First-principles data

## BiRhGeO6 (space group P-31c), (10-10) surface, ending in half a plane of Bi2O4 over RhGe
DFT-r2SCAN results
μ_loc (topmost Rh atoms): 0.21 μ_B

## MnAu (space group P4/mmm), (100) surface, ending in half a plane of Au over Mn
DFT-r2SCAN results
μ_loc (topmost Mn atoms): 4.27 μ_B

## A15 Cr3Ge(2 1 1) surface, Cr termination above CrGe
DFT-r2SCAN results
μ_loc (topmost Cr atoms): 3.33 μ_B

## PdHfF6 (space group R-3), (01-12) surface, ending in F over 2 F
DFT-r2SCAN results
μ_loc (topmost Pd atoms): 1.41 μ_B

## rhombohedral Cr2S3(0001) surface, half a layer of Cr termination above 3 S
DFT-r2SCAN results
μ_loc (topmost Cr atoms): 2.69 μ_B

## YCoGe(1 0 1) surface (space group Pnma), YGe termination above Y
DFT-r2SCAN results
μ_loc (topmost Co atoms): 1.30 μ_B

## CuTi2O2(PO4)2(1 0 -2) surface (space group P21/c), O termination above Ti
DFT-r2SCAN results
μ_loc (topmost Cu atoms): 0.61 μ_B